Computed values

## RhPt₂Zn in I4/mmm, (100) surface, 5.8 Å thick layer
r²SCAN results
surface energy: 2.0 J/m^2

## ZrMnGa₅ in P4/mmm
r²SCAN results
elastic shear modulus: 52.2 GPa
Young's modulus: 133 GPa
Poisson coefficient: 0.27
ρ_calc: 7.06 g/cm3
bulk modulus: 95.7 GPa
elastic anisotropy index Aᵁ: 0.51

## AgCuV2O6 in C2/c
r²SCAN results
energy above the convex hull: 23 meV/atom
E_coh: 5.20 eV/atom
ρ_calc: 4.50 g/cm3

## Cu₂In₂O₅ in Pna2₁
r²SCAN results
hole effective mass along a: 2.9 m0
b-axis hole effective mass: 13 m0
hole mass parallel to the c-axis: 38 m0

## Sc₃AgZn₈ in R3m
r²SCAN results
resistivity–mean free path product along the worst axis: 26.5 ×10⁻¹⁶ Ω m²

## Hf₄AuSi₄ in C2/m
r²SCAN results
R(450 nm): 47 %
R(550 nm): 48 %
R(633 nm): 50 %
R(650 nm): 51 %

## BaCuBi₂ in Cmcm
r2SCAN+rVV10 results
theoretical band gap with SOC: 0.00 eV

## NiFeTeO₆ in P4₂nm
r2SCAN+U results
magnitude of the Ni spin magnetic moment with spin-orbit coupling: 1.32 Bohr magnetons
magnitude of the Fe spin magnetic moment with spin-orbit coupling: 3.90 Bohr magnetons

## BaMg₃GeN₄ in P1̄, carriers: electrons
HSE06 with spin-orbit coupling where it matters, over all directions results
effective mass of electrons: 0.74 m0

## spinel ZnFe2O4 in Fd-3m, temperature: 300
Boltzmann equation in r2SCAN+U results
remark: without scattering by spins
κl,avg at T = 300 K from r²SCAN+U: 19.9 W/(m·K)
lattice thermal conductivity along the least conductive direction at 300 K (BTE, r2SCAN+U): 19.85 W/(m·K)
lattice thermal conductivity anisotropy κ_max/κ_min at 300 K (r2SCAN+U, BTE): 1.00
observed: thermal conductivity = 0.04 W/(cm K) (ceramic, 300 K, sintered at 1300 C, longitudinal heat flow)

## Na₃Sr₃AlP₄ in P6₃mc
r2SCAN+rVV10 results
Al 3p orbital occupancy per atom: 2.0
P 3p orbital occupancy per atom: 4.7
centre of gravity of the occupied P 3p states with respect to the top of the valence band: -1.33 eV

## Ba₂HfOS₃ in Immm, under biaxial strain of +1% in the (001) plane
r²SCAN results
V/N: 24 Å^3/atom